r²SCAN predicts that Ag2TeO3 (P21/c) has a 50 K vibrational entropy of 43.8 J/(mol K), a 100 K vibrational entropy of 92.4 J/(mol K), a 200 K vibrational entropy of 162.6 J/(mol K), a 298 K vibrational entropy of 211.2 J/(mol K), a 600 K vibrational entropy of 307.2 J/(mol K) and a 1000 K vibrational entropy of 381.6 J/(mol K).

PBEsol+DMFT gives Ni$_{2}$Au (P$\bar{3}$m1, #164) (same cell size and shape as Rh$_{2}$Au) a Sommerfeld coefficient of 94.68 mJ/(mol K²).

r²SCAN predicts that Ni$_{2}$InSe$_{3}$ (P$\bar{3}$m1, #164) has an E above hull of 56 meV per atom, an E$_{coh}$ of 3.62 eV per atom, a density of states at the Fermi level of 0.31 per eV per atom, a band value of the electronic specific heat coefficient of 4.38 mJ/(mol K²) and a mass per unit volume of 6.82 g cm⁻³.

r²SCAN predicts that CeRh2Sn2 (P4/nmm) has an E above hull of 0.0 meV per atom, an E$_{coh}$ of 5.04 eV per atom, a density of states at the Fermi level of 0.65 per eV per atom, a band value of the electronic specific heat coefficient of 7.60 mJ/(mol K²), a mass per unit volume of 9.00 g cm⁻³ and a formation energy E$_{f}$ calculated with spin–orbit coupling (SOC) of -0.761 eV per atom.

r²SCAN predicts that NaBO2 (R-3c) has a constant-volume heat capacity at 50 K of 12.0 J/(mol K), a constant-volume heat capacity at 100 K of 32.0 J/(mol K), a constant-volume heat capacity at 200 K of 52.4 J/(mol K), a constant-volume heat capacity at 298 K of 64.4 J/(mol K), a constant-volume heat capacity at 600 K of 83.6 J/(mol K) and a constant-volume heat capacity at 1000 K of 92.8 J/(mol K). Experiment gives it a heat capacity of 65.9 J/(mol K) (298.15 K).

r2SCAN+U predicts that In$_{2}$CrF$_{6}$ (P$\bar{1}$, #2) has a constant-volume heat capacity at 50 K of 46.8 J/(mol K), a constant-volume heat capacity at 100 K of 107.1 J/(mol K), a constant-volume heat capacity at 200 K of 172.8 J/(mol K), a constant-volume heat capacity at 298 K of 197.1 J/(mol K), a constant-volume heat capacity at 600 K of 216.9 J/(mol K) and a constant-volume heat capacity at 1000 K of 221.4 J/(mol K).

r²SCAN gives MnNiZn$_{2}$ (Fm$\bar{3}$m, #225) an E above hull of 24 meV per atom, an E$_{coh}$ of 2.89 eV per atom, a density of states at the Fermi level of 0.36 per eV per atom, a band value of the electronic specific heat coefficient of 3.40 mJ/(mol K²) and a mass per unit volume of 8.00 g cm⁻³.

r²SCAN predicts that ZnInSn (P-1) has an E above hull of 108 meV per atom, an E$_{coh}$ of 2.27 eV per atom, a density of states at the Fermi level of 0.36 per eV per atom, a band value of the electronic specific heat coefficient of 2.55 mJ/(mol K²), a mass per unit volume of 7.17 g cm⁻³ and a formation energy E$_{f}$ calculated with spin–orbit coupling (SOC) of 0.103 eV per atom.